Computed values

r2SCAN+D3(BJ) run on Bi₂SSb₂SeTe₄ (Cm), +1% uniaxial strain along [001] finished: longest S–X distance (X = first-shell neighbor) = 2.823 Å, average lateral strain = -0.329 %